Task: estimate the rVV10 result for skippenite (Bi2Se2Te).
Answer: conventional cell volume (hexagonal axes) 478.3 Å³, number of formula units Z 3 and volume per atom 31.89 Å³

Task: estimate the DFT (r2SCAN) result for La2AcRhO7 (Cmcm).
Answer: unit cell volume 651.6 Å³ and number of atoms in the cell 44

Q: What does optB88-vdW give for α-Al2O3?
A: The cell volume (hexagonal axes) is 260.4 Å³ and the number of formula units Z is 6.

Q: What does r2SCAN+rVV10 give for Th5CdAs4 (I4/m)?
A: The volume of the unit cell is 553.6 Å³, the number of atoms in the cell is 20 and the volume per atom is 27.68 Å³.

Q: What does DFT (r2SCAN) give for Y5GeSe4 (I4/m)?
A: The volume of the unit cell (20 atoms) is 486.4 Å³.

Q: What does DFT (LDA) give for In2GaAsSb2 (P3m1)?
A: The conventional cell volume (Z = 2) is 356.6 Å³ and the volume per atom is 29.72 Å³.

Q: What does DFT (r2SCAN) give for Zr2Co (I4/mcm)?
A: The volume of the conventional unit cell is 221.2 Å³ and the number of formula units Z is 4.

Task: estimate the PET-OMAD-S (machine-learned potential) result for YTaO4 (C2/m).
Answer: unit cell volume (Z = 4) 362.2 Å³ and volume per atom 15.09 Å³